DFT results

tetragonal ZrPd₈ (I4/mmm, No. 139) / r2SCAN+SOC / unit-cell volume (18 atoms) 277.4 Å³ / volume per atom 15.41 Å³
Sr2ZrGeO6 (Fm-3m) / GGA-PBEsol / unit-cell volume (Z = 4) 495.7 Å³
thiospinel magnesium thiochromite / r2SCAN meta-GGA / unit cell volume (56 atoms) 1055 Å³
rhombohedral Sc₂InGaN₄ (R3̄m, No. 166) / GGA-PBEsol / conventional cell volume (hexagonal axes) 265.1 Å³ / number of formula units Z 3
hexagonal YCuAl (P6̄2m, No. 189) / rev-vdW-DF2 / unit-cell volume 170.3 Å³ / number of formula units Z 3
2H-aluminium phosphide / rSCAN / cell volume V 81.76 Å³ / number of formula units Z 2
tetragonal Sc₄BSb₂ (I4/mmm, No. 139) / N12 / unit-cell volume 291.1 Å³ / number of atoms in the cell 14
tetragonal manganese cobaltite (I4̄, No. 82) / r2SCAN+U / unit cell volume 185.5 Å³ / number of atoms in the cell 14
BaCaY4O8 (F-43m) / r2SCAN+D3(BJ) / unit cell volume 929.3 Å³ / number of formula units Z 4
orthorhombic K₂NaLiZn₂Te₄ (C222, No. 21) / GGA-PBEsol / volume of the unit cell 579.5 Å³ / number of atoms in the cell 20
tetragonal Ti₄CuGa (I422, No. 97) / r2SCAN meta-GGA / unit cell volume 191.2 Å³ / number of formula units Z 2
monoclinic In₃Al₂P₃Sb₂ (Cm, No. 8) / GGA-PBEsol / cell volume 528.3 Å³ / number of atoms in the cell 20
rhombohedral Mg₅Zn₂Se₃Te₄ (R3m, No. 160) / PET-OMat-S+D3(BJ) (machine-learned potential) / cell volume (hexagonal axes, Z = 3) 1198 Å³
Au2AgSn2 (P3m1) / GGA-PBEsol / cell volume V (Z = 1) 108.6 Å³
tetragonal YTiO (P4/nmm, No. 129) / r2SCAN meta-GGA / cell volume 92.35 Å³ / number of atoms in the cell 6
trigonal InGaSb₂ (P3m1, No. 156) / MS2 / unit cell volume 125.4 Å³ / number of atoms in the cell 4
BaSrBi4S12 (C2/m) / r2SCAN meta-GGA / cell volume V 1050 Å³ / number of atoms in the cell 36
monoclinic Ba₆SbB₃S₁₂ (P2₁/c, No. 14) / RPBE (remark: it relaxed far from the starting structure) / volume of the unit cell 2486 Å³ / number of atoms in the cell 88
Na11Pd2Au7 (Cm) / r2SCAN meta-GGA / conventional cell volume 842.0 Å³ / number of atoms in the cell 40 / volume per atom 21.05 Å³
tetragonal Cs₂US₄ (I4/mmm, No. 139) / r2SCAN+D4 / volume of the unit cell 467.3 Å³ / number of formula units Z 2
trigonal BaCaAu₂Ag₂ (P3̄m1, No. 164) / r2SCAN meta-GGA / cell volume 154.3 Å³ / number of atoms in the cell 6
trigonal C₅Si₇ (P3m1, No. 156) / GFN1-xTB (tight binding) / unit-cell volume (Z = 1) 154.3 Å³ / volume per atom 12.86 Å³
tetragonal Mn₂AuGe (P4/mmm, No. 123) / HSE03 / volume of the unit cell 67.92 Å³ / number of atoms in the cell 4
SiB4CP4 (R3m) / r2SCAN meta-GGA / cell volume (hexagonal axes) 345.0 Å³ / number of atoms in the cell 30 / volume per atom 11.50 Å³